First-principles data

Al3 Er3 Ge2 Ni1 (P6̄2m, no. 189) by r2SCAN => constant-volume heat capacity (Cv, 50 K) 58.5 J/(mol K), constant-volume heat capacity (Cv, 100 K) 137.7 J/(mol K), constant-volume heat capacity (Cv, 200 K) 194.4 J/(mol K), constant-volume heat capacity (Cv, 298 K) 209.7 J/(mol K), constant-volume heat capacity (Cv, 600 K) 220.5 J/(mol K), constant-volume heat capacity (Cv, 1000 K) 223.2 J/(mol K)